Simulation summary

orthorhombic MnO₄Ru in Cmmm / r2SCAN meta-GGA / net moment per formula unit 1.03 μB
tetragonal Au₄Mn₃ in I4/mmm / r2SCAN meta-GGA (remark: not the ground state) / total spin moment per formula unit 12.86 μB
monoclinic Nb₂PdSe₆ in C2/m / r²SCAN+rVV10 / magnetic moment 0.00 μB/formula unit
monoclinic PdRh₂Te₆ in C2/m / r2SCAN meta-GGA / total spin moment 0.00 μB per formula unit
rhombohedral CuO₆Sn₂Zn in R3 / GGA-PBEsol (remark: another spin order may be lower) / magnetic moment 1.0 μB per formula unit
rhombohedral AsFeMnO₆Sr in R3 / GGA-PBE (remark: not the ground state) / net magnetic moment 8.0 μB/formula unit
monoclinic AlCl₄MoS in C2/c / r²SCAN+U+rVV10 / magnetic moment 0.00 μB per formula unit
trigonal As₂CaCd₂ in P3̄m1 / r²SCAN+rVV10 / total magnetic moment 0.00 μB per formula unit
triclinic Mn₄O₈Sr in P1̄ / r²SCAN+U / total magnetic moment 14.00 μB per formula unit
Sc4GaGe3O4 in P-42m / r2SCAN meta-GGA / total magnetic moment per formula unit 0.00 μB
tetragonal Co₃Fe₂Ni₃ in P4̄m2 / PW91 (remark: another spin order may be lower) / net magnetic moment per f.u. 12.24 Bohr magnetons
orthorhombic manganese monogermanide in Pnma / r2SCAN meta-GGA / magnetic moment 2.0 μB per formula unit
trigonal AsGe₂S₅V in P3m1 / DFT-LDA (remark: another spin order may be lower) / magnetic moment 2.01 μB/formula unit
monoclinic Nd₂O₆TiV in P2/c / r2SCAN meta-GGA (remark: 4f moments left out) / total spin moment per formula unit 0.00 μB
HfTa2B4 in Immm / r2SCAN meta-GGA / magnetic moment per formula unit 0.00 μB
rhombohedral AsCuSiTe in R3m / r²SCAN+rVV10 / net magnetic moment per f.u. 0.00 Bohr magnetons